Si4CGe3 in #38 by PBEsol -> volume of the conventional unit cell 293.3 Å³, number of formula units Z 2, volume per atom 18.33 Å³
Ba2TlNbO6 in #148 by r²SCAN -> volume of the conventional unit cell (hexagonal axes) 448.9 Å³, number of formula units Z 3
Mn6MoO12 in #148 by PBE+U -> volume of the conventional unit cell (hexagonal axes, Z = 3) 615.6 Å³
Ba4PtBiP in #123 by r²SCAN -> volume of the conventional unit cell 262.7 Å³, number of formula units Z 1, volume per atom 37.53 Å³
LaCr3 in #129 by r²SCAN -> volume of the conventional unit cell (48 atoms) 973.4 Å³
Hg4Zn3Se2Te5 in #160 by HSE06 -> volume of the conventional unit cell (hexagonal axes) 1297 Å³, number of atoms in the cell 42
WRuGe2 in #225 by PBE -> volume of the conventional unit cell (16 atoms) 238.2 Å³
SiO2 in I4/mmm by PBE -> volume of the conventional unit cell (24 atoms) 435.0 Å³
Ni6SiS2 in #107 by PBEsol -> volume of the conventional unit cell 211.9 Å³, number of formula units Z 2
InAlP2 in #122 by BLYP -> volume of the conventional unit cell 390.5 Å³, number of atoms in the cell 16, volume per atom 24.41 Å³
VPt3 in #11 by MACE-MPA-0 (machine-learned potential) -> volume of the conventional unit cell (16 atoms) 239.0 Å³
CuGeAsS in R3m by r²SCAN -> volume of the conventional unit cell (hexagonal axes, 12 atoms) 240.6 Å³, volume per atom 20.05 Å³
pyrite iron disulfide by r²SCAN+rVV10 -> volume of the conventional unit cell (Z = 4) 156.2 Å³
HfNbSe2Te2 in #164 by optB88-vdW -> volume of the conventional unit cell 158.4 Å³, number of atoms in the cell 6, volume per atom 26.41 Å³
barium bismuthate in #221 by RPBE -> volume of the conventional unit cell 88.42 Å³, number of formula units Z 1, volume per atom 17.68 Å³
MgGe2SiO5 in P3m1 by rVV10 -> volume of the conventional unit cell (9 atoms) 121.2 Å³
rock-salt ZrS in Fm-3m by r²SCAN+rVV10 -> volume of the conventional unit cell 141.4 Å³, number of formula units Z 4, volume per atom 17.67 Å³
MgZnBiSbN4 in I-4m2 by PBEsol -> volume of the conventional unit cell 196.4 Å³, number of atoms in the cell 16
Na2AgBi in #63 by PBEsol -> volume of the conventional unit cell 428.0 Å³, number of formula units Z 4
CoNiCu in P4mm by HISS -> volume of the conventional unit cell (6 atoms) 72.13 Å³
MoAg in #221 by PBEsol -> volume of the conventional unit cell (Z = 1) 32.04 Å³
KNa4Br5 in #166 by PET-MAD-S 1.6 (machine-learned potential) -> volume of the conventional unit cell (hexagonal axes) 841.2 Å³, number of formula units Z 3
Ti2MnIn in #65 by HSE06 -> volume of the conventional unit cell (Z = 2) 126.3 Å³
FeZn2Cu in P4/mmm by r²SCAN -> volume of the conventional unit cell 50.16 Å³, number of formula units Z 1